NbRh₂Al (#123), same cell size and shape as MoRh₂Al
functional: r2SCAN meta-GGA
density of states within about 0.2 eV of the Fermi level: 0.490 states/eV per atom
mean Fermi velocity: 6.253 10⁵ m/s
Drude plasma energy (mean over directions): 6.633 eV
Drude plasma energy (in the basal plane): 6.557 eV
Drude plasma energy (along c): 6.781 eV
resistivity times mean free path, ρλ (mean over directions): 8.156 10⁻¹⁶ Ω m²

L12 Fe₃Ga, +0.75% [111] uniaxial strain
functional: PBEsol+SOC
density of states within about 0.2 eV of the Fermi level: 0.561 states/eV per atom
largest spin moment on one atom: 2.312 μB
largest orbital moment on one atom, in size: 0.059 μB
expt.: unstrained Fe3Ga (Fm-3m): ordered moment 1.5 μB (for Fe, 298 K, site A)

Nb₆GaSn (#200), same cell size and shape as Nb₆GaGe
functional: r2SCAN meta-GGA
density of states within about 0.2 eV of the Fermi level: 1.351 states/eV per atom

WFeCoSi (#216)
functional: WC
density of states within about 0.2 eV of the Fermi level: 1.005 states/eV per atom
mean Fermi velocity: 2.366 10⁵ m/s
spin polarisation near the Fermi level: -21.34 %
largest spin moment on one atom: 1.211 μB

Sc₆HfGeN (#216)
functional: r2SCAN meta-GGA
density of states within about 0.2 eV of the Fermi level: 0.987 states/eV per atom

BaCaBi (#129), same cell size and shape as BaCaSb
functional: HSE06 hybrid DFT
density of states within about 0.2 eV of the Fermi level: 1.474 states/eV per atom
elastic constant C11: 46.86 GPa
elastic constant C12: 24.23 GPa
elastic constant C13: 19.52 GPa
elastic constant C33: 63.29 GPa
elastic constant C44: -25.05 GPa

YZn₂Ga₂ (#139)
functional: WC
density of states within about 0.2 eV of the Fermi level: 0.236 states/eV per atom

ScAuZnIn (#216), (110)-oriented surface, 11.7 Å slab
functional: WC
density of states within about 0.2 eV of the Fermi level: 0.445 states/eV per atom

NiAs-type RhBi (#194)
functional: HSE06 hybrid DFT
density of states within about 0.2 eV of the Fermi level: 0.417 states/eV per atom
mean Fermi velocity: 9.052 10⁵ m/s

AuPd3 (I4/mmm), on the lattice of AuCu3
functional: BEEF-vdW
density of states within about 0.2 eV of the Fermi level: 1.415 states/eV per atom
mean Fermi velocity: 2.698 10⁵ m/s

Ag6In (C2/m), on the lattice of Ag6Al
functional: DFT (PBEsol)
density of states within about 0.2 eV of the Fermi level: 0.273 states/eV per atom

ZnCuAl (Ama2), on the lattice of AuCuAl
functional: r2SCAN meta-GGA
density of states within about 0.2 eV of the Fermi level: 0.192 states/eV per atom
Drude plasma energy (mean over directions): 4.981 eV
resistivity times mean free path, ρλ (mean over directions): 18.72 10⁻¹⁶ Ω m²